Calculated properties

ScHf3Si4 (space group Pmm2), (100) surface by RPBE → adsorption energy of whole N2 in RPBE -2.16 eV